PdBaAs [P-6m2] by hybrid DFT (HSE06) → unit cell volume 78.55 Å³, number of formula units Z 1
HgCaI2 [R-3m] by WC (remark: doubtful: it relaxed to a cell whose proportions differ from the given one's by over 8%) → unit cell volume (hexagonal axes, Z = 3) 446.3 Å³
SnBiS2Cl [C2/m] by r2SCAN+rVV10 → conventional cell volume 531.0 Å³, number of formula units Z 4, volume per atom 26.55 Å³
HfZn [P4/nmm] by hybrid DFT (HSE06) → volume of the unit cell 74.32 Å³, number of atoms in the cell 4